tetragonal Cu$_2$HgO$_4$ (copper mercury oxide) in #88, C$_{O}$ by r2SCAN with HSE06 band edges (remark: further charges may be stable) -> (+2/+1) charge transition level above the VBM 0.71 eV, (+2/+1) charge transition level below the CBM 0.89 eV